Calculated properties

Crystal	Space group	Functional	Result
Sr2Ga2Ge3	Cmcm	r2SCAN meta-GGA	unit cell volume (Z = 4) 666.1 Å³
IrPt3	Pm-3m	PET-OMAD-S (machine-learned potential)	cell volume 59.05 Å³; number of atoms in the cell 4